Simulation summary

According to r2SCAN, orthorhombic RbTlF2 (space group Pmc2_1, #26) has an energy above hull of 17 meV/atom, a cohesive energy of 3.51 eV/atom, a density of 6.16 g/cm³ and a formation energy with spin-orbit coupling of -2.317 eV/atom.

At the r2SCAN level, orthorhombic PbAsO2F (space group Cmcm, #63) shows an energy above hull of 145 meV/atom, a cohesive energy of 4.01 eV/atom, a density of 7.27 g/cm³ and a formation energy with spin-orbit coupling of -1.489 eV/atom.